compound  symmetry  case  theory  relative weight of four-phonon processes in the scattering of heat-conducting phonons at 300 K (r2SCAN+U Boltzmann transport) [%]  thermal-conductivity-weighted median phonon mean free path Λ_50 at 300 K (Boltzmann transport, r2SCAN with Hubbard U) [nm]
NiGe(BO3)2  #148  temperature: 300  r²SCAN+U  3.1  57.8